Simulation summary

Q: What does r2SCAN+rVV10 give for TcBr3 [P-62m, no. 189]?
A: The net spin moment is 0.00 Bohr magnetons per atom.

Q: What does r²SCAN give for SrTi(PO4)2 [C2/m, no. 12]?
A: The net spin moment is 0.00 Bohr magnetons per atom.